First-principles data

Q: What does r²SCAN+SOC give for Au7P10I [P-31m] (remark: The undoped crystal's own electrons and holes change the coefficient by 10 μV/K or more up to 10¹⁸ per cm³ at 600 K and up to 10¹⁹ at 900 K, and the second set's often at heavier doping and lower temperature too. Those values, of which some even have their sign reversed, hang on the gap, and on giving electrons and holes the same relaxation time. r2SCAN usually makes a gap too narrow. HSE06 gives these bands a gap of 0.83 eV)?
A: The a-axis Seebeck coefficient α_a (undoped, T = 300 K) is 170 μV/K, the a-axis Seebeck coefficient α_a (undoped, T = 600 K) is 26 μV/K, the a-axis Seebeck coefficient α_a (undoped, T = 900 K) is -46 μV/K, the undoped c-axis Seebeck coefficient at room temperature is -922 μV/K, the undoped c-axis Seebeck coefficient at 600 K is -508 μV/K and the undoped c-axis Seebeck coefficient at 900 K is -376 μV/K.

Q: What does HSE06+SOC give for marcasite-type ruthenium ditelluride?
A: The a-axis Seebeck coefficient α_a (undoped, T = 600 K) is 391 μV/K, the a-axis Seebeck coefficient α_a (undoped, T = 900 K) is 207 μV/K, the intrinsic Seebeck coefficient along the b axis at 600 K is 1 μV/K, the intrinsic Seebeck coefficient along the b axis at 900 K is -33 μV/K, the undoped c-axis Seebeck coefficient at 600 K is 427 μV/K and the undoped c-axis Seebeck coefficient at 900 K is 247 μV/K.

Q: What does r²SCAN+SOC give for ordered Zr0.75Ti0.25S2 [R-3m] (remark: The undoped crystal's own electrons and holes change the coefficient by 10 μV/K or more up to 10¹⁸ per cm³ at 600 K and up to 10¹⁹ at 900 K, and the second set's often at heavier doping and lower temperature too. Those values hang on the gap, and on giving electrons and holes the same relaxation time. r2SCAN usually makes a gap too narrow. HSE06 gives these bands a gap of 1.28 eV)?
A: The a-axis Seebeck coefficient α_a (undoped, T = 600 K) is -243 μV/K, the a-axis Seebeck coefficient α_a (undoped, T = 900 K) is -106 μV/K, the undoped c-axis Seebeck coefficient at 600 K is 477 μV/K and the undoped c-axis Seebeck coefficient at 900 K is 339 μV/K.

Task: estimate the r²SCAN+SOC result for GaGeAsSe [P3m1] (remark: The undoped crystal's own electrons and holes change the coefficient by 10 μV/K or more up to 10¹⁸ per cm³ at 900 K, and the second set's often at heavier doping and lower temperature too. Those values hang on the gap, and on giving electrons and holes the same relaxation time. r2SCAN usually makes a gap too narrow. HSE06 gives these bands a gap of 1.10 eV).
Answer: intrinsic S at 600 K -85 μV/K and intrinsic S at 900 K -72 μV/K

Q: What does r²SCAN+SOC give for LaCoC2 [Cc] (remark: The undoped crystal's own electrons and holes change the coefficient by 10 μV/K or more up to 10²⁰ per cm³ at 300 K, up to 10²¹ at 600 K and up to 10²¹ at 900 K, and the second set's often at heavier doping and lower temperature too. Those values, of which some even have their sign reversed, hang on the gap, and on giving electrons and holes the same relaxation time. r2SCAN usually makes a gap too narrow. HSE06 gives these bands a gap of 0.31 eV)?
A: The intrinsic S(300 K) along the σ_max axis is -14 μV/K, the intrinsic S(600 K) along the σ_max axis is -28 μV/K, the intrinsic S(900 K) along the σ_max axis is -36 μV/K, the intrinsic Seebeck coefficient along the second most conductive axis at room temperature is 71 μV/K, the intrinsic Seebeck coefficient along the second most conductive axis at 600 K is 22 μV/K and the intrinsic Seebeck coefficient along the second most conductive axis at 900 K is 0 μV/K.

Q: What does r²SCAN+SOC give for enargite-type Cu3SbS4 (remark: The undoped crystal's own electrons and holes change the coefficient by 10 μV/K or more up to 10²⁰ per cm³ at 300 K, up to 10²⁰ at 600 K and up to 10²¹ at 900 K, and the second set's often at heavier doping and lower temperature too. Those values, of which some even have their sign reversed, hang on the gap, and on giving electrons and holes the same relaxation time. r2SCAN usually makes a gap too narrow. HSE06 gives these bands a gap of 0.49 eV)?
A: The intrinsic S at room temperature is -90 μV/K, the intrinsic S at 600 K is -45 μV/K and the intrinsic S at 900 K is -7 μV/K.

Task: estimate the HSE06+SOC result for ordered Cd0.5Zn0.5SnAs2 [I-4].
Answer: intrinsic S at room temperature -611 μV/K, intrinsic S at 600 K -289 μV/K and intrinsic S at 900 K -185 μV/K

Task: estimate the r²SCAN+SOC result for SrP2 [P21/c] (remark: The undoped crystal's own electrons and holes change the coefficient by 10 μV/K or more up to 10¹⁸ per cm³ at 900 K, and the second set's often at heavier doping and lower temperature too. Those values hang on the gap, and on giving electrons and holes the same relaxation time. r2SCAN usually makes a gap too narrow. HSE06 gives these bands a gap of 1.44 eV).
Answer: intrinsic S(600 K) along the σ_max axis -244 μV/K, intrinsic S(900 K) along the σ_max axis -146 μV/K, zero-doping Seebeck coefficient at 600 K in the third most conductive principal direction -417 μV/K and zero-doping Seebeck coefficient at 900 K in the third most conductive principal direction -314 μV/K

Task: estimate the HSE06+SOC result for Ba2MgP2 [Ibam].
Answer: a-axis Seebeck coefficient α_a (undoped, T = 600 K) -372 μV/K, a-axis Seebeck coefficient α_a (undoped, T = 900 K) -326 μV/K, intrinsic Seebeck coefficient along the b axis at 900 K -199 μV/K and undoped c-axis Seebeck coefficient at 900 K -132 μV/K

Q: What does HSE06+SOC give for ordered Cd0.2Zn0.8Se [R3m]?
A: The a-axis Seebeck coefficient α_a (undoped, T = 900 K) is -670 μV/K and the undoped c-axis Seebeck coefficient at 900 K is -1064 μV/K.

Q: What does HSE06+SOC give for Cu2CdGeTe2S2 [C2]?
A: The intrinsic S(600 K) along the σ_max axis is -344 μV/K, the intrinsic S(900 K) along the σ_max axis is -297 μV/K, the intrinsic Seebeck coefficient along the second most conductive axis at 600 K is -476 μV/K, the intrinsic Seebeck coefficient along the second most conductive axis at 900 K is -265 μV/K, the zero-doping Seebeck coefficient at 600 K in the third most conductive principal direction is -620 μV/K and the zero-doping Seebeck coefficient at 900 K in the third most conductive principal direction is -384 μV/K.

Task: estimate the r²SCAN+SOC result for BaMg2Bi2 [P-3m1] (remark: The undoped crystal's own electrons and holes change the coefficient by 10 μV/K or more up to 10¹⁸ per cm³ at 600 K and up to 10¹⁹ at 900 K, and the second set's often at heavier doping and lower temperature too. Those values hang on the gap, and on giving electrons and holes the same relaxation time. r2SCAN usually makes a gap too narrow. HSE06 gives these bands a gap of 0.50 eV).
Answer: intrinsic S at 600 K -19 μV/K and intrinsic S at 900 K -29 μV/K

Q: What does r²SCAN+SOC give for SrYCuSe3 [Cmcm]?
A: The intrinsic S at 600 K is -304 μV/K and the intrinsic S at 900 K is -267 μV/K.

Task: estimate the HSE06+SOC result for Tl2HgSnTe4 [I-42m].
Answer: intrinsic S at room temperature -334 μV/K, intrinsic S at 600 K -214 μV/K and intrinsic S at 900 K -175 μV/K

Task: estimate the HSE06+SOC result for Ge3SeS2 [P21/m].
Answer: intrinsic S at 600 K -410 μV/K and intrinsic S at 900 K -278 μV/K

Task: estimate the HSE06+SOC result for AgAl5Te8 [P-42m].
Answer: intrinsic S at 900 K -259 μV/K